BaScGe$_2$ in Cmcm by GGA-PBEsol → magnetic moment per atom 0.00 μB per atom
Y$_2$CuFeO$_6$ in P2$_1$/c by r2SCAN+U (remark: without LO-TO splitting) → highest optical phonon frequency at Γ 587 cm⁻¹
CsDyZnTe$_3$ in Cmcm, evaluated at temperature T = 300 K by r2SCAN+rVV10 → κ$_{ph}$ 1.1 W/m-K, monoisotopic lattice thermal conductivity 1.1 W/m-K, lattice thermal conductivity of a polycrystal with 100 nm grains 0.92 W/m-K, phonon thermal diffusivity D$_{ph}$ 1.0 mm²/s, ρc_v 1.14 MJ/(m³ K), heat-capacity-weighted phonon–phonon linewidth in per cent of frequency 2.2
KFeSe$_2$ in C2/c, (001) biaxial strain, ε = -1.5% by r²SCAN → electron band mass 3.01 m_0